tetragonal CsAgMnSe$_{2}$ [I-4m2, #119] by r2SCAN+rVV10 → mean electron mass 0.29 m_e